| compound | space group | method | result |
|---|---|---|---|
| monoclinic Au4Ba8Zn | C2/m, #12 | r²SCAN | unit cell volume (26 atoms) 1099 Å³ |
| orthorhombic In2O5Ti | Pnma, #62 | HSE06 | unit cell volume (Z = 4) 378.2 Å³ |
| tetragonal Ni2SSe | P-4m2, #115 | GGA-PBEsol | unit cell volume 66.81 Å³; number of formula units Z 1 |
| tetragonal H4Rb3Rh | I4/mmm, #139 | r²SCAN | unit cell volume (Z = 2) 301.9 Å³ |
| tetragonal Cs2HgI6Pb | I4/m, #87 | r2SCAN+rVV10 | unit cell volume (Z = 2) 891.4 Å³; volume per atom 44.57 Å³ |
| tetragonal Co2Fe3Ni | P4/mmm, #123 | GGA-PBE | unit cell volume (6 atoms) 69.04 Å³; volume per atom 11.51 Å³ |
| Fe4Ni3 | I4/mmm | PET-OMat-S (machine-learned potential) | unit cell volume 158.0 Å³; number of atoms in the cell 14 |
| monoclinic F4O2TeTl2 | C2/m, #12 | r2SCAN+rVV10 | unit cell volume 293.0 Å³; number of formula units Z 2; volume per atom 16.28 Å³ |
| monoclinic NbO4Sc | C2/m, #12 | MACE-MPA-0 (machine-learned potential) | unit cell volume 341.6 Å³; number of formula units Z 4 |
| tetragonal La3RhS2 | I4/mmm, #139 | r²SCAN | unit cell volume 313.0 Å³; number of atoms in the cell 12 |
| orthorhombic FeGe2Ti | Pbam, #55 | r²SCAN | unit cell volume 691.2 Å³; number of formula units Z 12; volume per atom 14.40 Å³ |
| roquesite (CuInS2) | - | GGA-PBE | unit cell volume (Z = 4) 349.6 Å³ |
| cubic AuNa | Pm-3m, #221 | r²SCAN | unit cell volume (2 atoms) 41.43 Å³; volume per atom 20.71 Å³ |
| monoclinic AcSeTe | P21/c, #14 | r²SCAN | unit cell volume (Z = 4) 380.2 Å³; volume per atom 31.68 Å³ |
| Sb4O5Cl2 | P21/c | rev-vdW-DF2 | unit cell volume 437.6 Å³; number of atoms in the cell 22 |
| monoclinic Se4TaZr | P2/m, #10 | PBE+D3(BJ) | unit cell volume 134.5 Å³; number of formula units Z 1 |
| CsRbTe3 | Cmc21 | PET-OMat-S (machine-learned potential) | unit cell volume 917.5 Å³; number of atoms in the cell 20 |
| hexagonal close-packed Y | - | BLYP | unit cell volume 67.41 Å³; number of atoms in the cell 2 |
| GdPt | Pnma | MACE-MPA-0 (a learned potential that was trained on PBE), at its own relaxed structure and not DFT's | unit cell volume (8 atoms) 183.5 Å³; volume per atom 22.94 Å³ |
| tetragonal As4GaIn3 | P-4m2, #115 | PET-OMAD-S (machine-learned potential) | unit cell volume 214.7 Å³; number of formula units Z 1 |
| monoclinic BiF8HgSb | Cm, #8 | GGA-PBEsol | unit cell volume (Z = 2) 348.7 Å³ |
| tetragonal Al8Fe4Zr | I4/mmm, #139 | r²SCAN | unit cell volume 366.6 Å³; number of formula units Z 2 |
| triclinic MnNb3O24P6 | P1, #1 | r2SCAN+U | unit cell volume (Z = 1) 477.4 Å³ |
| monoclinic AlCu2GaSeTe3 | Cm, #8 | r²SCAN | unit cell volume 831.5 Å³; number of atoms in the cell 32 |